| Compound | Symmetry | Case | Functional | Remark | Result | expt. |
|---|---|---|---|---|---|---|
| MgHgCd | No. 107 | - | r2SCAN+rVV10 | - | ρ 8.95 g cm⁻³; decomposition energy ΔE_d (compound minus competing phases) 44 meV per atom; E_coh per atom 1.41 eV per atom; density of states at the Fermi level 0.25 per eV per atom | - |
| La2IrGa7 | No. 115 | - | DFT (r2SCAN) | - | intraband plasma frequency 3.20 eV; v_F,rms 4.42 ×10⁵ m/s; resistivity–mean free path product (ρλ) 23.0 ×10⁻¹⁶ Ω m²; minimum unscreened plasma frequency 2.24 eV; plasma frequency along the direction where it is highest 3.59 eV; product of bulk resistivity and mean free path (ρ_0λ) along the optimal axis 18.6 ×10⁻¹⁶ Ω m² | - |
| (110) zircon-type thorium orthogermanate surface | - | 2 O termination above ThGe | DFT (r2SCAN) | - | E_surf 1.19 J/m^2 | - |
| GeS2 | P3121 | - | HISS | - | computed E_gap 3.60 eV | GeS2 (phase not stated): band gap = 3.4 eV |
| LiY2C3O9F | No. 187 | - | vdW-DF2 | - | hole conductivity effective mass (directional harmonic mean) 1.826 m0 | - |
| FeCo2Ga | Fm-3m | -0.75% uniaxial strain along [111] | DFT-PBEsol | - | DOS within ~0.2 eV of E_F 0.288 states/eV per atom; Fermi velocity averaged over the Fermi surface 5.888 10⁵ m/s; near-E_F spin polarization 51.10 %; maximum site-projected spin moment 2.758 Bohr magnetons; E(ε) − E(0) 0.738 meV per atom; applied uniaxial stress (σ > 0 for tension) -2.816 GPa | - |
| Sc2TiIr3 | P4/mmm | - | DFT (r2SCAN) | - | optical reflectivity R at 450 nm 46 %; optical reflectivity R at 550 nm 48 %; optical reflectivity R at 633 nm 58 %; optical reflectivity R at 650 nm 59 % | - |
| LaCeIr2Ga6 | No. 38 | - | DFT-PBEsol | - | enthalpy of formation -0.64 eV per atom | - |
| Gd2Sc2Tl2O | I4/mmm | - | DFT (r2SCAN) | - | number of electrons in occupied 5d states per Gd atom 1.9; Gd 5d-band center vs. E_F (occupied states) -2.08 eV; number of electrons in occupied 4f states per Gd atom 7.0; Gd 4f-band center vs. E_F (occupied states) -5.84 eV; number of electrons in occupied 3d states per Sc atom 1.7; Sc 3d-band center vs. E_F (occupied states) -2.37 eV | - |
| Rb2SrPbSb2 | Ibam | - | r2SCAN+rVV10 | - | enthalpy of formation -0.66 eV per atom | - |
| YErNi6Si4 | P6/mmm | - | DFT (r2SCAN) | not the ground state | DOS within ~0.4 eV of E_F 0.770 states/eV per atom; near-E_F spin polarization -28.10 %; maximum site-projected spin moment 2.660 Bohr magnetons | - |
| WInO4 | P21/c | - | DFT (r2SCAN) | - | closest atom–atom distance 1.922 Å | - |
| CoNi2PdN | No. 123 | - | DFT (r2SCAN) | - | principal component of the electric field gradient at the cobalt site -2.17 ×10²¹ V/m²; EFG asymmetry parameter η at the Co site 0.00; modulus of the cobalt nuclear quadrupole coupling e²Qq/h 22.0 MHz; highest-frequency Co NQR line 4.72 MHz; principal component of the electric field gradient at the nickel site -2.38 ×10²¹ V/m²; EFG asymmetry parameter η at the Ni site 0.49 | - |
| melt-quenched amorphous Si76H18C6 (mass density 2.363 g cm⁻³) | - | - | r2SCAN+rVV10 | a learned potential made the glass; the alloy has partly unmixed | pressure P 4.4 GPa | - |
| Ca2Pd2AgAu5 | No. 127 | - | DFT (r2SCAN) | - | orbital-resolved DOS at E_F for Ca 3d (eV⁻¹ per Ca atom) 0.18; orbital-resolved DOS at E_F for Pd 4d (eV⁻¹ per Pd atom) 0.12; orbital-resolved DOS at E_F for Ag 4d (eV⁻¹ per Ag atom) 0.033; orbital-resolved DOS at E_F for Au 5d (eV⁻¹ per Au atom) 0.059 | - |
| CoNiAs | No. 129 | - | DFT (r2SCAN) | - | DOS within ~0.2 eV of E_F 0.302 states/eV per atom | - |
| Zn3CdSSeTe2 | No. 8 | - | Stillinger-Weber (force field) | - | polycrystalline transverse sound velocity 2.353 km s⁻¹; Θ_D (elastic) 264.3 K | - |
| Cs2AmO2Cl4 | No. 12 | - | r2SCAN+rVV10 shifted to the HSE06 gap | - | n(0) 1.78; high-frequency dielectric constant 3.17; refractive index at a wavelength of 589 nm 1.84; long-wavelength birefringence 0.057; optical birefringence at 589 nm 0.094; threshold energy for direct absorption of 1 per micrometer 2.73 eV | - |
| (011) LiYSiO4 surface | No. 14 | Li termination above O, from the bulk band edges | DFT (r2SCAN) | - | CBM depth below vacuum 0.18 eV | - |
| AlIn3P4 | No. 8 | - | PET-OMAD-S (machine-learned potential) | - | enthalpy of formation -0.28 eV per atom | - |
| Ca2NbN3 | No. 64 | - | DFT (r2SCAN) | - | enthalpy of formation -1.31 eV per atom | - |
| Sr6Bi3O2 | No. 139 | neutral Bi vacancy, site 4e at 0 0 0.18, Bi-rich | r2SCAN+rVV10 | - | formation energy E_f 0.94 eV | - |
| Li2Fe(PO4)2 | P-1 | - | r2SCAN+U | - | enthalpy of formation -2.26 eV per atom | - |
| CoIn2O4 (cobalt indate) | No. 227 | - | r2SCAN+U | - | ΔE_hull 30 meV per atom; ρ 6.53 g cm⁻³ | - |
| CuCr2O6 | P-1 | - | r2SCAN+U shifted to the HSE06 gap | - | refractive index (589 nm, 11° from c) 2.59; refractive index at 589 nm in a direction 42° from the a axis 2.74; index of refraction at 589 nm along a principal axis tilted 34° from b 3.42 | - |
| RbCoTiS3 | No. 11 | - | DFT (r2SCAN) | - | shortest Co–S bond length 2.23 Å; shortest Ti–S bond length 2.42 Å; shortest Rb–S bond length 3.26 Å | - |
| Ir3Pt2Al5 | No. 123 | +2% biaxial strain in the (001) plane | DFT (r2SCAN) | - | DOS within ~0.2 eV of E_F 0.267 states/eV per atom; mean biaxial stress (tension positive) 2.100 GPa | - |
| RbY5Po8 | No. 12 | - | r2SCAN+rVV10 | - | shortest Y–Po bond length 3.09 Å; shortest Rb–Po bond length 4.05 Å | - |
| ScRuRhAl | No. 47 | - | DFT (r2SCAN) | - | elastic stiffness constant C11 296 GPa; elastic stiffness constant C12 131 GPa; elastic stiffness constant C13 104 GPa; elastic stiffness constant C22 280 GPa; elastic stiffness constant C23 145 GPa; elastic stiffness constant C33 289 GPa | - |
| CaPb2S3 | No. 71 | - | r2SCAN+rVV10 | - | magnetization M 0.00 μB/atom | - |
| MgGa2Te4 | P-42m | - | DFT (r2SCAN) | - | unit-cell parameter a 5.993 Å; unit-cell edge length c 6.336 Å; ρ 4.920 g cm⁻³; ⟨d_NN⟩ 2.674 Å | - |
| melt-quenched amorphous Al40O60 | - | vanadium on the Al site, mean over sites | hybrid DFT (HSE06) | this method missed its lab check; a learned potential made the glass | vertical level position in the gap measured from E_V, charge change +2 to +1 2.34 eV; vertical defect level below E_c, charge state +2 to +1 3.12 eV; vertical level position in the gap measured from E_V, charge change +1 to 0 4.06 eV; vertical defect level below E_c, charge state +1 to 0 1.40 eV; vertical level position in the gap measured from E_V, charge change 0 to +1 0.89 eV; vertical defect level below E_c, charge state 0 to +1 4.57 eV | - |